Computed values

NaSrPtH6 (space group F-43m) | r2SCAN with the coupling to phonons | electronic heat capacity coefficient γel (r2SCAN functional) 3.88 mJ/(mol K²)